Simulation summary

[PBEsol] Ga3AlPSb3 [R3m, rhombohedral]: lowest optical phonon at the zone centre (negative if imaginary) = 38.10 cm⁻¹